Simulation summary

Task: estimate the r2SCAN+SOC result for free holes in Ga4GeSb2Se [I-42m] (remark: The undoped crystal's own electrons and holes change the coefficient by 10 μV/K or more up to 10¹⁹ per cm³ at 600 K and up to 10¹⁹ at 900 K, and the second set's often at heavier doping and lower temperature too. Those values, of which some even have their sign reversed, hang on the gap, and on giving electrons and holes the same relaxation time. r2SCAN usually makes a gap too narrow. HSE06 gives these bands a gap of 0.58 eV).
Answer: thermoelectric power at room temperature and a carrier density of 1e+18 cm⁻³ 376 uV/K, thermoelectric power at room temperature and a carrier density of 1e+19 cm⁻³ 213 uV/K, thermoelectric power at room temperature and a carrier density of 1e+20 cm⁻³ 92 uV/K and thermoelectric power at room temperature and a carrier density of 1e+21 cm⁻³ 36 uV/K

Task: estimate the r2SCAN+SOC result for free holes in L-LiO8Ta3.
Answer: thermoelectric power at room temperature and a carrier density of 1e+18 cm⁻³ 663 uV/K, thermoelectric power at room temperature and a carrier density of 1e+19 cm⁻³ 465 uV/K and thermoelectric power at room temperature and a carrier density of 1e+20 cm⁻³ 269 uV/K

Task: estimate the r2SCAN+SOC result for electrons in SrLaTa2O3N3 [P1].
Answer: thermoelectric power at room temperature and a carrier density of 1e+18 cm⁻³ -491 uV/K, thermoelectric power at room temperature and a carrier density of 1e+19 cm⁻³ -296 uV/K, thermoelectric power at room temperature and a carrier density of 1e+20 cm⁻³ -127 uV/K and thermoelectric power at room temperature and a carrier density of 1e+21 cm⁻³ -33 uV/K

Task: estimate the HSE06+SOC result for holes in CuScZrSe4 [Imma].
Answer: thermoelectric power at room temperature and a carrier density of 1e+18 cm⁻³ 413 uV/K, thermoelectric power at room temperature and a carrier density of 1e+19 cm⁻³ 227 uV/K, thermoelectric power at room temperature and a carrier density of 1e+20 cm⁻³ 93 uV/K and thermoelectric power at room temperature and a carrier density of 1e+21 cm⁻³ 31 uV/K

Q: What does r2SCAN+SOC give for electrons in Ba5B4O10F2 [C2/c]?
A: The thermoelectric power at room temperature and a carrier density of 1e+18 cm⁻³ is -520 uV/K, the thermoelectric power at room temperature and a carrier density of 1e+19 cm⁻³ is -328 uV/K, the thermoelectric power at room temperature and a carrier density of 1e+20 cm⁻³ is -169 uV/K and the thermoelectric power at room temperature and a carrier density of 1e+21 cm⁻³ is -32 uV/K.

Q: What does r2SCAN+SOC give for n-type carriers in InSe [I4/mmm] (remark: The undoped crystal's own electrons and holes change the coefficient by 10 μV/K or more up to 10²⁰ per cm³ at 300 K, up to 10²⁰ at 600 K and up to 10²⁰ at 900 K, and the second set's often at heavier doping and lower temperature too. Those values hang on the overlap, and on giving electrons and holes the same relaxation time. r2SCAN can close a real gap. HSE06 gives these bands a gap of 0.13 eV)?
A: The thermoelectric power at room temperature and a carrier density of 1e+18 cm⁻³ is -12 uV/K, the thermoelectric power at room temperature and a carrier density of 1e+19 cm⁻³ is -21 uV/K, the thermoelectric power at room temperature and a carrier density of 1e+20 cm⁻³ is -69 uV/K and the thermoelectric power at room temperature and a carrier density of 1e+21 cm⁻³ is -21 uV/K.

Task: estimate the r2SCAN+SOC result for free holes in BeLi2O4Si [Pc].
Answer: thermoelectric power at room temperature and a carrier density of 1e+18 cm⁻³ 678 uV/K, thermoelectric power at room temperature and a carrier density of 1e+19 cm⁻³ 480 uV/K, thermoelectric power at room temperature and a carrier density of 1e+20 cm⁻³ 288 uV/K and thermoelectric power at room temperature and a carrier density of 1e+21 cm⁻³ 138 uV/K

Task: estimate the r2SCAN+SOC result for free holes in BaFGaO4Sr2 [I4/mcm].
Answer: thermoelectric power at room temperature and a carrier density of 1e+18 cm⁻³ 713 uV/K, thermoelectric power at room temperature and a carrier density of 1e+19 cm⁻³ 514 uV/K, thermoelectric power at room temperature and a carrier density of 1e+20 cm⁻³ 318 uV/K and thermoelectric power at room temperature and a carrier density of 1e+21 cm⁻³ 132 uV/K

Q: What does r2SCAN+SOC give for free holes in AgSSe2SrY [Cmcm]?
A: The thermoelectric power at room temperature and a carrier density of 1e+18 cm⁻³ is 473 uV/K, the thermoelectric power at room temperature and a carrier density of 1e+19 cm⁻³ is 283 uV/K, the thermoelectric power at room temperature and a carrier density of 1e+20 cm⁻³ is 133 uV/K and the thermoelectric power at room temperature and a carrier density of 1e+21 cm⁻³ is 52 uV/K.

Q: What does r2SCAN+SOC give for electrons in Zn2Si2SbAs3 [C2]?
A: The thermoelectric power at room temperature and a carrier density of 1e+18 cm⁻³ is -264 uV/K, the thermoelectric power at room temperature and a carrier density of 1e+19 cm⁻³ is -128 uV/K, the thermoelectric power at room temperature and a carrier density of 1e+20 cm⁻³ is -83 uV/K and the thermoelectric power at room temperature and a carrier density of 1e+21 cm⁻³ is -45 uV/K.

Q: What does HSE06+SOC give for n-type carriers in La2LiO6V [P-1] (remark: The electrons are so heavy that they may hop rather than move in bands, which the calculation assumes)?
A: The thermoelectric power at room temperature and a carrier density of 1e+18 cm⁻³ is -776 uV/K, the thermoelectric power at room temperature and a carrier density of 1e+19 cm⁻³ is -578 uV/K, the thermoelectric power at room temperature and a carrier density of 1e+20 cm⁻³ is -379 uV/K and the thermoelectric power at room temperature and a carrier density of 1e+21 cm⁻³ is -180 uV/K.

Task: estimate the HSE06+SOC result for n-type carriers in F12Sb2Zn [P-1].
Answer: thermoelectric power at room temperature and a carrier density of 1e+18 cm⁻³ -442 uV/K, thermoelectric power at room temperature and a carrier density of 1e+19 cm⁻³ -248 uV/K, thermoelectric power at room temperature and a carrier density of 1e+20 cm⁻³ -89 uV/K and thermoelectric power at room temperature and a carrier density of 1e+21 cm⁻³ -19 uV/K

Q: What does r2SCAN+SOC give for electrons in SrSi2 [P4332] (remark: The undoped crystal's own electrons and holes change the coefficient by 10 μV/K or more up to 10²⁰ per cm³ at 300 K, up to 10²¹ at 600 K and up to 10²¹ at 900 K, and the second set's often at heavier doping and lower temperature too. Those values, of which some even have their sign reversed, hang on the overlap, and on giving electrons and holes the same relaxation time. r2SCAN can close a real gap. HSE06 gives these bands a gap of 0.05 eV)?
A: The thermoelectric power at room temperature and a carrier density of 1e+18 cm⁻³ is 44 uV/K, the thermoelectric power at room temperature and a carrier density of 1e+19 cm⁻³ is 39 uV/K, the thermoelectric power at room temperature and a carrier density of 1e+20 cm⁻³ is -10 uV/K and the thermoelectric power at room temperature and a carrier density of 1e+21 cm⁻³ is -53 uV/K.

Q: What does HSE06+SOC give for free holes in B2Ga2O7Sr [Cmcm]?
A: The thermoelectric power at room temperature and a carrier density of 1e+18 cm⁻³ is 747 uV/K, the thermoelectric power at room temperature and a carrier density of 1e+19 cm⁻³ is 549 uV/K, the thermoelectric power at room temperature and a carrier density of 1e+20 cm⁻³ is 352 uV/K and the thermoelectric power at room temperature and a carrier density of 1e+21 cm⁻³ is 170 uV/K.

Q: What does HSE06+SOC give for n-type carriers in O7Sc3V [C2221]?
A: The thermoelectric power at room temperature and a carrier density of 1e+18 cm⁻³ is -610 uV/K, the thermoelectric power at room temperature and a carrier density of 1e+19 cm⁻³ is -413 uV/K, the thermoelectric power at room temperature and a carrier density of 1e+20 cm⁻³ is -228 uV/K and the thermoelectric power at room temperature and a carrier density of 1e+21 cm⁻³ is -89 uV/K.

Q: What does r2SCAN+SOC give for n-type carriers in BeSe [P42/mnm]?
A: The thermoelectric power at room temperature and a carrier density of 1e+18 cm⁻³ is -451 uV/K, the thermoelectric power at room temperature and a carrier density of 1e+19 cm⁻³ is -257 uV/K, the thermoelectric power at room temperature and a carrier density of 1e+20 cm⁻³ is -94 uV/K and the thermoelectric power at room temperature and a carrier density of 1e+21 cm⁻³ is -30 uV/K.

Task: estimate the HSE06+SOC result for holes in ScSbTe3 [Pnma].
Answer: thermoelectric power at room temperature and a carrier density of 1e+18 cm⁻³ 494 uV/K, thermoelectric power at room temperature and a carrier density of 1e+19 cm⁻³ 300 uV/K, thermoelectric power at room temperature and a carrier density of 1e+20 cm⁻³ 140 uV/K and thermoelectric power at room temperature and a carrier density of 1e+21 cm⁻³ 25 uV/K

Task: estimate the HSE06+SOC result for electrons in In2Se2S [C2/m].
Answer: thermoelectric power at room temperature and a carrier density of 1e+18 cm⁻³ -265 uV/K, thermoelectric power at room temperature and a carrier density of 1e+19 cm⁻³ -102 uV/K and thermoelectric power at room temperature and a carrier density of 1e+20 cm⁻³ -59 uV/K

Q: What does HSE06+SOC give for free holes in H4K2Pt [P42/mnm] (remark: The holes are so heavy that they may hop rather than move in bands, which the calculation assumes)?
A: The thermoelectric power at room temperature and a carrier density of 1e+18 cm⁻³ is 836 uV/K, the thermoelectric power at room temperature and a carrier density of 1e+19 cm⁻³ is 638 uV/K, the thermoelectric power at room temperature and a carrier density of 1e+20 cm⁻³ is 439 uV/K and the thermoelectric power at room temperature and a carrier density of 1e+21 cm⁻³ is 238 uV/K.

Q: What does r2SCAN+SOC give for n-type carriers in Bi2Ni4Sb2Ti3 [I-42m] (remark: The undoped crystal's own electrons and holes change the coefficient by 10 μV/K or more up to 10¹⁹ per cm³ at 600 K and up to 10²⁰ at 900 K, and the second set's often at heavier doping and lower temperature too. Those values hang on the gap, and on giving electrons and holes the same relaxation time. HSE06 gives these bands a gap of 0.63 eV)?
A: The thermoelectric power at room temperature and a carrier density of 1e+18 cm⁻³ is -597 uV/K, the thermoelectric power at room temperature and a carrier density of 1e+19 cm⁻³ is -400 uV/K, the thermoelectric power at room temperature and a carrier density of 1e+20 cm⁻³ is -214 uV/K and the thermoelectric power at room temperature and a carrier density of 1e+21 cm⁻³ is -80 uV/K.

Task: estimate the r2SCAN+SOC result for free holes in B2MgO6Sr2 [C2/m].
Answer: thermoelectric power at room temperature and a carrier density of 1e+18 cm⁻³ 654 uV/K, thermoelectric power at room temperature and a carrier density of 1e+19 cm⁻³ 456 uV/K, thermoelectric power at room temperature and a carrier density of 1e+20 cm⁻³ 261 uV/K and thermoelectric power at room temperature and a carrier density of 1e+21 cm⁻³ 95 uV/K

Q: What does r2SCAN+SOC give for free holes in O8P2SrTi [C2/c]?
A: The thermoelectric power at room temperature and a carrier density of 1e+18 cm⁻³ is 758 uV/K, the thermoelectric power at room temperature and a carrier density of 1e+19 cm⁻³ is 560 uV/K, the thermoelectric power at room temperature and a carrier density of 1e+20 cm⁻³ is 362 uV/K and the thermoelectric power at room temperature and a carrier density of 1e+21 cm⁻³ is 169 uV/K.

Task: estimate the r2SCAN+SOC result for electrons in ScF3 [R-3c].
Answer: thermoelectric power at room temperature and a carrier density of 1e+18 cm⁻³ -759 uV/K, thermoelectric power at room temperature and a carrier density of 1e+19 cm⁻³ -561 uV/K, thermoelectric power at room temperature and a carrier density of 1e+20 cm⁻³ -363 uV/K and thermoelectric power at room temperature and a carrier density of 1e+21 cm⁻³ -170 uV/K

Task: estimate the HSE06+SOC result for electrons in SrPdP2O7 [Imma] (remark: The electrons are so heavy that they may hop rather than move in bands, which the calculation assumes).
Answer: thermoelectric power at room temperature and a carrier density of 1e+18 cm⁻³ -691 uV/K, thermoelectric power at room temperature and a carrier density of 1e+19 cm⁻³ -493 uV/K, thermoelectric power at room temperature and a carrier density of 1e+20 cm⁻³ -295 uV/K and thermoelectric power at room temperature and a carrier density of 1e+21 cm⁻³ -105 uV/K